crystal & space group & theory & total magnetic moment per atom [Bohr magnetons per atom] \\
\hline
BaAs & P41212 & PBE & 0.00 \\
orthorhombic CuTi3N & Cmcm, orthorhombic & r2SCAN & 0.00 \\
pyrite-type silicon diarsenide & - & r2SCAN+rVV10 & 0.00 \\
triclinic AsCl2F7 & P1, triclinic & r2SCAN+D4 & 0.00 \\